{"compound": "Ga₃SbSe₂Br₂", "space_group": "Imm2", "method": "HSE06", "volume of the unit cell [Å³]": 531.5, "number of formula units Z": 2}
{"compound": "Al₃Co₂Fe", "space_group": "P4/mmm", "method": "EAM (force field)", "volume of the unit cell [Å³]": 78.85, "number of atoms in the cell": 6}